According to r2SCAN+rVV10, SbTeSe [C2/m] has a constant-volume heat capacity at 50 K of 39.9 J/(mol K), a constant-volume heat capacity at 100 K of 60.9 J/(mol K), a constant-volume heat capacity at 200 K of 70.5 J/(mol K), a constant-volume heat capacity at 298 K of 72.9 J/(mol K), a constant-volume heat capacity at 600 K of 74.4 J/(mol K) and a constant-volume heat capacity at 1000 K of 74.7 J/(mol K).
According to PET-OMAD, anharmonic (SCPH), at 300 K, on a structure that the potential relaxed and DFT didn't, tetragonal Al2AsP [No. 122] (temperature: 300) has an equilibrium volume at room temperature (SCPH, MLIP) of 21.74 Å3/atom and a SCPH vibrational entropy S_vib at room temperature (MLIP) of 99.6 J/(mol K).
According to r2SCAN meta-GGA, tetragonal SrMgIn3 [No. 119] has a constant-volume heat capacity at 50 K of 62.0 J/(mol K), a constant-volume heat capacity at 100 K of 98.5 J/(mol K), a constant-volume heat capacity at 200 K of 117.0 J/(mol K), a constant-volume heat capacity at 298 K of 121.0 J/(mol K), a constant-volume heat capacity at 600 K of 124.0 J/(mol K) and a constant-volume heat capacity at 1000 K of 124.5 J/(mol K).
According to r2SCAN meta-GGA, Ni7AlSb2As2 [I4/mmm] has a formation energy relative to the convex hull of 55 meV per atom, an E_coh per atom of 4.20 eV atom⁻¹, a total density of states (TDOS) at EF of 0.32 per eV per atom, a band-structure Sommerfeld coefficient γ_band of 9.1 mJ/(mol K²), a density ρ of 7.62 g/cc and a ΔEf with SOC of -0.284 eV atom⁻¹.